When a Si-site vacancy in orthorhombic SiAs$_2$ (4h position, fractional coordinates 0.19, 0.76, 0.5, optimal growth conditions for forming this defect) is calculated with r2SCAN+rVV10 with HSE06 band edges (remark: further charges may be stable), the formation energy for E$_F$ in the middle of the band gap is 2.07 eV.

When a Pb-for-Bi substitution in KBi$_2$CuS$_4$ in Cmc2$_1$ (4a (0, 0.35, 0.21), allowed μ$_i$ giving the lowest defect ΔH$_f$) is calculated with r2SCAN with HSE06 band edges (remark: further charges may be stable), the formation energy for E$_F$ in the middle of the band gap is 0.28 eV.

When a K-for-Ba substitution in Ba$_3$Bi$_2$(PO$_4$)$_4$ in C2/c (at (0.22, 0.06, 0.77), Wyckoff 8f, defect E$_{form}$ minimized over allowed chemical potentials) is calculated with r2SCAN with HSE06 band edges (remark: further charges may be stable), the formation energy for E$_F$ in the middle of the band gap is 0.11 eV.

When an O-site vacancy in Mg$_5$CdO$_6$ in C2/m (8j position, fractional coordinates 0.24, 0.18, 0.24, at the defect's most favourable allowed chemical potentials) is calculated with r2SCAN with HSE06 band edges (remark: further charges may be stable), the formation energy for E$_F$ in the middle of the band gap is 2.76 eV.

We ran r2SCAN with HSE06 band edges on a N-site vacancy in sodalite-type Mg$_4$P$_6$N$_{12}$S (growth conditions most conducive to defect formation) and found that its formation energy for E$_F$ in the middle of the band gap is 2.90 eV.

When a La antisite on the Ga site in La$_3$GaO$_6$ in Cmc2$_1$ (growth conditions most conducive to defect formation) is calculated with r2SCAN with HSE06 band edges, the formation energy for E$_F$ in the middle of the band gap is 1.45 eV.

When Ag vacancy in Ag2CdSiSe4 in I-42m (in the growth that favours it most) is calculated with r2SCAN+rVV10 with HSE06 band edges, the formation energy for E$_F$ in the middle of the band gap is -0.09 eV.

We ran r2SCAN with HSE06 band edges on Ta vacancy in TaRuAs in F-43m (in the growth that favours it most) and found that its formation energy for E$_F$ in the middle of the band gap is 1.74 eV.

We ran r2SCAN with HSE06 band edges on O vacancy in scheelite-type BaWO4 in I41/a (in the growth that favours it most) (remark: further charges may be stable) and found that its formation energy for E$_F$ in the middle of the band gap is 1.29 eV.

When an As-for-Ge substitution in GeSiS$_3$ in P2$_1$/c (growth conditions most conducive to defect formation) is calculated with r2SCAN+rVV10 with HSE06 band edges, the formation energy for E$_F$ in the middle of the band gap is 1.25 eV.

When a Sn self-interstitial in chalcopyrite BeSnAs$_2$ (growth conditions most conducive to defect formation) is calculated with r2SCAN with HSE06 band edges (remark: further charges may be stable), the formation energy for E$_F$ in the middle of the band gap is 4.24 eV.

When a C-for-As substitution in chalcopyrite MgSiAs$_2$ (growth conditions most conducive to defect formation) is calculated with r2SCAN with HSE06 band edges (remark: further charges may be stable), the formation energy for E$_F$ in the middle of the band gap is 2.19 eV.

We ran r2SCAN+rVV10 with HSE06 band edges on a Li-for-Mg substitution in ordered Mg$_{0.5}$Hg$_{0.5}$Se in P3m1 (growth conditions most conducive to defect formation) and found that its formation energy for E$_F$ in the middle of the band gap is 0.30 eV.

We ran r2SCAN with HSE06 band edges on an As-for-Si substitution in tetragonal SiS$_2$ (growth conditions most conducive to defect formation) and found that its formation energy for E$_F$ in the middle of the band gap is 1.19 eV.

When a F antisite on the O site in K$_3$(CO$_3$)F in R$\bar{3}$c (growth conditions most conducive to defect formation) is calculated with r2SCAN with HSE06 band edges, the formation energy for E$_F$ in the middle of the band gap is 2.02 eV.

We ran r2SCAN with HSE06 band edges on O vacancy in La3NbO7 in Cmcm (site 16h at 0.12 0.31 0.53, in the growth that favours it most) (remark: further charges may be stable; The perfect crystal gains by a distortion that a defect or a carrier set off in another calculation, so it is probably unstable at 0 K, and these numbers are for the undistorted form) and found that its formation energy for E$_F$ in the middle of the band gap is -2.35 eV.

We ran r2SCAN+rVV10 with HSE06 band edges on interstitial As in CuPt-ordered In2AsP in R3m (in the growth that favours it most) (remark: further charges may be stable) and found that its formation energy for E$_F$ in the middle of the band gap is 2.93 eV.

When a N-site vacancy in LaCuHf$_2$N$_4$ in Cmcm (equilibrated with the material's decomposition phases, lattice site 4c (0, 0.44, 0.25)) is calculated with r2SCAN with HSE06 band edges (remark: further charges may be stable), the formation energy for E$_F$ in the middle of the band gap is 1.05 eV.

We ran r2SCAN with HSE06 band edges on a Si antisite on the As site in chalcopyrite BeSiAs$_2$ (growth conditions most conducive to defect formation) and found that its formation energy for E$_F$ in the middle of the band gap is 0.89 eV.

When an interstitial Li atom in monoclinic ZrO$_2$ (growth conditions most conducive to defect formation) is calculated with r2SCAN with HSE06 band edges (remark: further charges may be stable), the formation energy for E$_F$ in the middle of the band gap is -0.67 eV.

When an In-for-Cd substitution in wurtzite-stannite Cu$_2$CdGeS$_4$ in Pmn2$_1$ (growth conditions most conducive to defect formation) is calculated with r2SCAN with HSE06 band edges, the formation energy for E$_F$ in the middle of the band gap is 0.47 eV.

We ran r2SCAN with HSE06 band edges on Y on Hf's site in HfZrO4 in P21 (in the growth that favours it most) and found that its formation energy for E$_F$ in the middle of the band gap is -0.11 eV.

When N on Se's site in wurtzite ZnSe in P63mc (in the growth that favours it most) is calculated with r2SCAN with HSE06 band edges, the formation energy for E$_F$ in the middle of the band gap is 1.67 eV.

When a S-site vacancy in Sb$_2$TeS$_2$ in R3m (3a (0, 0, 0.83), allowed μ$_i$ giving the lowest defect ΔH$_f$) is calculated with r2SCAN+rVV10 with HSE06 band edges (remark: further charges may be stable), the formation energy for E$_F$ in the middle of the band gap is 0.00 eV.